Calculated properties

Calculations on monoclinic TaMo intermetallic (space group C2/m) with vdW-DF yield a ΔE_f of -0.16 eV atom⁻¹.
Calculations on a randomly mixed alloy of Sc2Te1.5Se1.5 (space group Fddd) with r2SCAN+rVV10 yield an average volume per atom of 26.7 Å³ per atom.
Calculations on orthorhombic silver scandium indium telluride (AgSc2InTe4) (space group Cmcm) with r2SCAN+rVV10 yield an ε_2 at 0.5 eV excluding the intraband (Drude) term of 1.6, an ε_2 at 0.75 eV excluding the intraband (Drude) term of 2.2, an ε_2 at 1 eV excluding the intraband (Drude) term of 4.8, an ε_2 at 1.25 eV excluding the intraband (Drude) term of 6.2, an ε_2 at 1.5 eV excluding the intraband (Drude) term of 6.9 and an ε_2 at 2 eV excluding the intraband (Drude) term of 17.
With r2SCAN, we obtain for Pt substituting for Pd in TaPd2 (space group Immm) (1 in 18) an electronic density of states near the Fermi level (within about 0.4 eV) of 0.555 states/eV per atom.